AlTi2 [P-62m, no. 189] by HSE -> theoretical band gap 0.00 eV